At the r²SCAN+rVV10 level, Sr2Pb (Pnma) shows a unit cell volume (12 atoms) of 459.8 Å³ and a volume per atom of 38.32 Å³.
At the GGA-PBEsol level, GdFe2 (Fd-3m) (remark: not the ground state) shows a cell volume of 361.2 Å³ and a number of atoms in the cell of 24.
At the r²SCAN+U level, alpha-NiMoO4 (C2/m) shows a volume of the conventional unit cell (48 atoms) of 590.4 Å³.
According to r²SCAN, ZrPt8Si4 (I4/mmm) has a volume of the unit cell (Z = 2) of 395.2 Å³.
At the r²SCAN+D3(BJ) level, Sn2H7N3O2 (P-1) (remark: doubtful) shows a cell volume of 332.7 Å³ and a number of atoms in the cell of 28.
At the r²SCAN+rVV10 level, Sc5ZrSb6 (C2/m) shows a unit cell volume of 599.8 Å³ and a number of formula units Z of 2.
According to optB88-vdW, LiIrAl2 (Fm-3m) has a conventional cell volume of 220.5 Å³ and a number of atoms in the cell of 16.
At the r²SCAN level, Nb2PtCu (P4/mmm) shows a unit cell volume (4 atoms) of 62.20 Å³.
At the r²SCANh level, InRhS3 (R-3) shows a cell volume V (hexagonal axes) of 571.8 Å³ and a number of atoms in the cell of 30.
At the r²SCAN+rVV10 level, Ni3PdSb3 (C2/c) shows a unit cell volume (Z = 4) of 463.1 Å³.
According to r²SCAN+rVV10, C12H6Br4 (C2/c) has a cell volume V of 1241 Å³ and a number of atoms in the cell of 88.
According to r²SCAN, anti-ThCr2Si2-type La2BiO2 has a cell volume V of 238.2 Å³ and a number of atoms in the cell of 10.